Calculated properties

Calculations on trigonal AuYSiH in P-3m1, #164 with r²SCAN yield a r2SCAN square-wire resistivity ρ (w = 8 nm, T = 300 K) of 61.6 micro-ohm cm.
Calculations on tetragonal AlPt4Si in P4/mmm, #123 with r²SCAN yield a r2SCAN square-wire resistivity ρ (w = 8 nm, T = 300 K) of 20.1 micro-ohm cm.
Calculations on KCa2Cu2 in P-6m2 with r²SCAN yield a r2SCAN square-wire resistivity ρ (w = 8 nm, T = 300 K) of 21.3 micro-ohm cm.
With r²SCAN, we obtain for hexagonal Mo2VP3 in P-62m, #189 a r2SCAN square-wire resistivity ρ (w = 8 nm, T = 300 K) of 23.8 micro-ohm cm.
Calculations on cubic GaTiCu2 in Fm-3m, #225 with r²SCAN yield a r2SCAN square-wire resistivity ρ (w = 8 nm, T = 300 K) of 28.2 micro-ohm cm.
With r²SCAN, we obtain for orthorhombic Nb3B4 in Immm, #71 a r2SCAN square-wire resistivity ρ (w = 8 nm, T = 300 K) of 18.5 micro-ohm cm.
With r²SCAN, we obtain for triclinic Ni2La2I in P-1, #2 a r2SCAN square-wire resistivity ρ (w = 8 nm, T = 300 K) of 119.5 micro-ohm cm.
With r²SCAN, we obtain for hexagonal OsZr6Sb2 in P-62m, #189 a r2SCAN square-wire resistivity ρ (w = 8 nm, T = 300 K) of 78.9 micro-ohm cm.